Compound; Space group; Theory; Remark; Result
Bi2In2Au5Co; P3m1, no. 156; WC; doubtful; DOS within ~0.2 eV of E_F 0.450 states/eV per atom
Sn2PbGeTe4; R3m, no. 160; HSE06; -; theoretical band-gap energy 0.67 eV